Computed values

Crystal	Space group	Case	Theory	Remark	Result
Ca$_{2}$Ru$_{2}$Ga	Immm, #71	-	DFT-r2SCAN	-	mean Bader basin volume (Ca) 14.3 Å³; mean Bader basin volume (Ru) 26.8 Å³; mean Bader basin volume (Ga) 21.3 Å³
AgGa$_{2}$Al$_{9}$	P4/mmm, #123	-	DFT-r2SCAN	-	interband ε2 (0.5 eV) 238; interband ε2 (0.75 eV) 121; interband ε2 (1 eV) 69; interband ε2 (1.25 eV) 39; interband ε2 (1.5 eV) 29; interband ε2 (2 eV) 15
V$_{2}$FeRh$_{3}$	Cmmm, #65	-	DFT-r2SCAN	-	elastic constant (C44) 135 GPa; elastic constant (C55) 139 GPa; elastic constant (C66) 178 GPa
Y$_{2}$PtAu$_{3}$	Pmm2, #25	-	DFT-r2SCAN	-	plasma frequency 4.91 eV; rms Fermi velocity 5.70 ×10⁵ m/s; resistivity times mean free path 12.7 ×10⁻¹⁶ Ω m²; lowest plasma frequency 3.87 eV; highest plasma frequency 5.49 eV; resistivity times mean free path along best axis 10.4 ×10⁻¹⁶ Ω m²
K$_{2}$PO$_{2}$N	Cmcm, #63	-	DFT-r2SCAN	-	nearest neighbours (P–O) 1.55 Å; nearest neighbours (P–N) 1.61 Å; nearest neighbours (K–O) 2.67 Å
La4CmN5	I4	-	r2SCAN shifted to the HSE06 gap	-	computed onset above band gap 0.00 eV; onset of direct absorption at 10 per μm 2.13 eV; direct absorption at 589 nm 8.3 per μm; efficiency of an ideal solar cell 0.5 μm thick by direct absorption 26.8 %
MgZnS2	I-42d	+2% uniaxial strain along [110]	HISS	-	lowest optical phonon at the zone centre (negative if imaginary) 109.4 cm⁻¹
Mn$_{2}$Hf$_{3}$S$_{8}$	C2/m, #12	-	DFT-r2SCAN	-	rms displacement at 298 K (S, a) 0.099 Å; rms displacement at 298 K (S, b) 0.097 Å; rms displacement at 298 K (S, c) 0.096 Å
NaAgZnF$_{4}$	Imma, #74	oxygen substituting for fluorine (O$_{F}$), Wyckoff site 8h, x = 0, y = 0.05, z = 0.24	DFT-HSE06	further charges may be stable	transition level above valence band (0/-1) 1.78 eV; transition level below conduction band (0/-1) 2.00 eV
Na$_{2}$Ga$_{2}$Te$_{3}$S	C2, #5	-	r2SCAN+rVV10	-	field gradient Vzz (Na) 0.94 ×10²¹ V/m²; field gradient's asymmetry (Na) 0.69; quadrupole coupling size (Na) 2.36 MHz; highest NQR line (Na) 1.27 MHz; field gradient Vzz (Ga) 3.45 ×10²¹ V/m²; field gradient's asymmetry (Ga) 0.34
Hf$_{2}$TiHg$_{3}$B$_{4}$	P-3m1, #164	(0001) slab	DFT-PBEsol	-	surface energy 0.80 J/m²
Ti$_{2}$VAlC$_{2}$	P6$_{3}$mc, #186	-	r2SCAN+SOC	-	formation energy -0.85 eV per atom
K$_{4}$Y$_{3}$MnS$_{8}$	R-3m, #166	-	r2SCAN+rVV10	-	net magnetic moment 0.25 μB per atom
CaS2C2O6Br6	R-3	-	SevenNet-0+D3(BJ) (machine-learned potential)	-	volume 20.3 Å³ per atom
Cs$_{2}$SrCaBi$_{2}$	P-4m2, #115	-	r2SCAN+rVV10	-	distance to the next valence band 0.00 eV
Tl2InTaS5	I4/mmm	-	DFT-r2SCAN	-	computed least direct gap 0.64 eV
Si$_{2}$N$_{2}$O	Cmc2$_{1}$, #36	carbon-aluminum pair (C$_{N}$–Al$_{Si}$)	DFT-r2SCAN	-	transition level above valence band (0/-1) 0.63 eV; transition level above valence band (-1/-2) 3.18 eV
Pr$_{3}$WO$_{6}$(BO$_{3}$)	P6$_{3}$, #173	at a temperature of 600 K	DFT-r2SCAN	-	lattice thermal conductivity within one 100 nm grain (a) 1.3 W/(m K); lattice thermal conductivity within one 100 nm grain (b) 1.3 W/(m K); lattice thermal conductivity within one 100 nm grain (c) 1.4 W/(m K)
Mn$_{2}$Pd$_{3}$O$_{8}$	C2/m, #12	-	r2SCAN+U	-	hole mass (at 5° from the normal to the bc plane) 2.2 m_e; hole mass (along b) 9.1 m_e; hole mass (at 5° from c) 15 m_e
ZnGa4As4S	R3m	interstitial H, in the growth that favours it most	r2SCAN with HSE06 band edges	-	formation energy with Fermi level at valence band top (charge +1) 1.29 eV; formation energy with Fermi level at valence band top (charge -1) 2.69 eV
C$_{10}$H$_{10}$N$_{6}$	P-1, #2	-	DFT-HSE06	-	computed band gap 5.51 eV
Ba$_{8}$Pt$_{8}$Te$_{8}$SO$_{47}$	P1, #1	(10-1) slab	DFT-r2SCAN	may be polar	surface energy 0.94 J/m²
LiGd$_{2}$Ru	Fm-3m, #225	-	DFT-r2SCAN	-	plasma frequency 3.82 eV; rms Fermi velocity 5.07 ×10⁵ m/s; resistivity times mean free path 18.0 ×10⁻¹⁶ Ω m²; spin polarisation of current 62 %
rhombohedral Al$_{6}$Ge$_{5}$(10-11) on top of rhombohedral CaPtF$_{6}$(01-12)	-	-	r2SCAN+rVV10	-	shortest distance across 1.71 Å